Simulation summary

face-centered cubic platinum / PBEsol + SOC / logarithmic average phonon frequency ω_log: 12 meV / coupling-weighted RMS phonon energy: 13 meV / λ⟨ω²⟩: 81 meV² / energy below which phonons contribute 50% of the EPC constant λ: 12 meV / maximum phonon energy: 24 meV